## Pd₈Pt₂Sn in P1̄
r2SCAN+SOC results
mean density of states in a window of roughly ±0.4 eV centred on EF: 1.065 states/eV per atom

## In7As5Sb2 in C2/m
rev-vdW-DF2 results
mean density of states in a window of roughly ±0.4 eV centred on EF: 0.516 states/eV per atom

## Ag₆In₂Ni₃ in C2/m
HSE12s+SOC results
mean density of states in a window of roughly ±0.4 eV centred on EF: 0.325 states/eV per atom

## Al₂FeRu in P4/mmm
PBEsol results
mean density of states in a window of roughly ±0.4 eV centred on EF: 0.869 states/eV per atom
spin polarisation of the electronic states near the Fermi level: -56.35 %
highest spin magnetic moment among all atomic sites: 1.331 μ_B

## InPd₄Sr in F4̄3m
HSEsol results
mean density of states in a window of roughly ±0.4 eV centred on EF: 0.327 states/eV per atom
arithmetic mean of the Voigt and Reuss shear moduli: 25.96 GPa
polycrystalline Young's modulus (Hill): 72.42 GPa
elastic stiffness c11: 154.3 GPa
elastic stiffness c12: 95.27 GPa
elastic stiffness c44: 23.81 GPa

## CuNbNiRu in P1̄
rev-vdW-DF2 results
mean density of states in a window of roughly ±0.4 eV centred on EF: 0.429 states/eV per atom

## ordered Ba₀.₅Ca₀.₅Ag₂Ge₂ in P4/mmm, 1/1 superlattice
r2SCAN results
mean density of states in a window of roughly ±0.4 eV centred on EF: 0.327 states/eV per atom

## HfN₄Zr₄ in I4/m
r2SCAN results
mean density of states in a window of roughly ±0.4 eV centred on EF: 0.390 states/eV per atom

## cubic Laves phase Al₂Tm
HSE12s results
remark: doubtful: the cells may be in different spin or electronic states, so their differences needn't come from the stated change
mean density of states in a window of roughly ±0.4 eV centred on EF: 1.513 states/eV per atom
spin polarisation of the electronic states near the Fermi level: -72.67 %

## VNi2Al in P4/mmm, Pd substituting for Ni, 1 in 16
AM05 results
mean density of states in a window of roughly ±0.4 eV centred on EF: 0.893 states/eV per atom

## C14 Laves phase ScTc₂, neutral Sc vacancy, 36 atoms/cell
optB88-vdW results
mean density of states in a window of roughly ±0.4 eV centred on EF: 0.933 states/eV per atom

## Cr3OsS4 in P-1
r2SCAN results
mean density of states in a window of roughly ±0.4 eV centred on EF: 0.486 states/eV per atom
arithmetic mean of the Voigt and Reuss shear moduli: 89.44 GPa
polycrystalline Young's modulus (Hill): 224.2 GPa
Poisson's ratio from the Hill-averaged bulk and shear moduli: 0.254
longitudinal acoustic velocity (polycrystalline average): 6.186 km s⁻¹
aggregate shear-wave velocity VS: 3.555 km s⁻¹

## CaLaRu₂Sn₂ in P4mm, Bi-on-Sn substitution (site 2 of 2), 1 of 8 replaced
OFR2 results
mean density of states in a window of roughly ±0.4 eV centred on EF: 0.591 states/eV per atom

## GeRuSi₂Y in Fmm2
PBEsol results
mean density of states in a window of roughly ±0.4 eV centred on EF: 0.353 states/eV per atom
maximum zone-centre phonon frequency ω_max of the modelled cell: 465.2 cm^-1

## Rb2NaTa3Se9 in P-3m1
AM05 results
mean density of states in a window of roughly ±0.4 eV centred on EF: 0.385 states/eV per atom

## AsCuLi₂ in P3̄m1
HSE06 results
mean density of states in a window of roughly ±0.4 eV centred on EF: 0.052 states/eV per atom